Q: What does LDA give for BaO₆SrTi₂ in Fm3̄m?
A: The unit-cell volume (40 atoms) is 475.4 Å³.

Task: estimate the PBEsol result for Co₈TaTi₃ in R3m.
Answer: cell volume V (hexagonal axes, Z = 3) 424.9 Å³

Q: What does r2SCAN give for Nb₃NiS₆ in P6₃22?
A: The conventional cell volume (Z = 2) is 349.0 Å³ and the volume per atom is 17.45 Å³.

Task: estimate the r²SCAN+rVV10 result for As₃Ca in P1̄.
Answer: volume of the unit cell (8 atoms) 183.9 Å³ and volume per atom 22.99 Å³

Q: What does LDA give for AlAs₄Ga₃ in Cm?
A: The unit cell volume (16 atoms) is 357.3 Å³ and the volume per atom is 22.33 Å³.

Task: estimate the HISS result for Al₃Cu₂Tb in P6/mmm.
Answer: unit-cell volume (Z = 1) 99.67 Å³

Q: What does r2SCAN give for Fe₄Hf₂ScSi₄ in C2/m?
A: The unit cell volume (22 atoms) is 321.2 Å³.

Task: estimate the SevenNet-l3i5+D3(BJ) (machine-learned potential) result for Cs₂O in Pnnm (remark: doubtful: it relaxed to a cell whose proportions differ from the given one's by over 8%).
Answer: cell volume (Z = 2) 197.4 Å³

Task: estimate the r²SCAN+U+rVV10 result for Rb2WBr6 in C2/m.
Answer: unit cell volume 573.7 Å³, number of atoms in the cell 18 and volume per atom 31.87 Å³

Q: What does HSEsol give for BCuMg₃₀Se₃₂ in C2?
A: The unit cell volume (128 atoms) is 3229 Å³.

Task: estimate the LC-ωPBE result for Ba₂FeLuO₆ in Fm3̄m (remark: not the ground state).
Answer: cell volume V 527.0 Å³ and number of atoms in the cell 40

Q: What does r2SCAN give for AgAu₄In₃Sr₄ in P1?
A: The cell volume (Z = 1) is 316.7 Å³.

Q: What does r²SCAN+rVV10 give for CdIn in P4/mmm?
A: The cell volume V is 46.68 Å³ and the number of formula units Z is 1.

Q: What does HSE12s+SOC give for AlNbW in Imma?
A: The unit cell volume (12 atoms) is 196.8 Å³.

Q: What does r2SCAN give for AlGa₂Ir₂NiTi₃ in Amm2?
A: The volume of the conventional unit cell is 262.6 Å³ and the number of formula units Z is 2.

Task: estimate the PBEsol result for SiSr₂Zn in Amm2.
Answer: unit cell volume (8 atoms) 229.1 Å³

Task: estimate the r²SCAN+rVV10 result for ClIrLa₂ in R3̄m.
Answer: volume of the conventional unit cell (hexagonal axes, Z = 3) 335.0 Å³ and volume per atom 27.92 Å³

Task: estimate the PET-OMat-S (machine-learned potential) result for YGaAlN3 in Imm2.
Answer: cell volume (12 atoms) 133.9 Å³

Q: What does PBE give for In₂LaPd in Cmcm?
A: The cell volume (Z = 4) is 388.6 Å³ and the volume per atom is 24.29 Å³.

Task: estimate the PBEsol result for C₂MoSc in P6₃/mmc.
Answer: unit cell volume 86.64 Å³ and number of atoms in the cell 8

Q: What does r²SCAN+rVV10 give for BrCa₄IP₂ in R3̄m?
A: The volume of the conventional unit cell (hexagonal axes, 24 atoms) is 672.6 Å³ and the volume per atom is 28.03 Å³.

Q: What does r2SCAN give for CuNdSi in P6₃/mmc?
A: The volume of the conventional unit cell (Z = 2) is 121.9 Å³.

Q: What does r2SCAN give for CuCdF6 in R-3?
A: The unit cell volume (hexagonal axes) is 307.2 Å³, the number of formula units Z is 3 and the volume per atom is 12.80 Å³.

Task: estimate the r²SCAN+rVV10 result for AlF₄H₄N in P4₂/mbc.
Answer: cell volume V (Z = 4) 317.2 Å³

Task: estimate the PBE result for A-type Y2O3 in P-3m1.
Answer: conventional cell volume 68.80 Å³ and number of atoms in the cell 5

Q: What does r2SCAN give for GeRhU in Pnma?
A: The cell volume V is 228.4 Å³ and the number of formula units Z is 4.

Q: What does r2SCAN give for Sc3C2 in P-3m1?
A: The volume of the conventional unit cell is 83.27 Å³ and the number of atoms in the cell is 5.

Task: estimate the r2SCAN result for CrFeNi6 in P4/mmm.
Answer: volume of the unit cell 87.92 Å³ and number of atoms in the cell 8

Q: What does r2SCAN give for Ba₃CuMnO₉Sb in Cmc2₁?
A: The volume of the unit cell (60 atoms) is 804.0 Å³ and the volume per atom is 13.40 Å³.

Task: estimate the r²SCAN+U result for CaFeO(AsO4) in P212121.
Answer: conventional cell volume (32 atoms) 401.9 Å³

Q: What does PBEsol give for CaO₆PbZr₂ in P4/mmm?
A: The volume of the conventional unit cell is 140.0 Å³ and the number of formula units Z is 1.

Q: What does PET-OMat-S (machine-learned potential) give for Cd₃SnTe₄ in Pm3̄m?
A: The unit cell volume is 237.8 Å³, the number of atoms in the cell is 8 and the volume per atom is 29.72 Å³.